DFT results

Sr₃CeNp₂N₆ [C2/m, #12], Np-237 Moessbauer spectrometry
functional: r²SCAN
Np IS vs. NpAl₂: -11 mm/s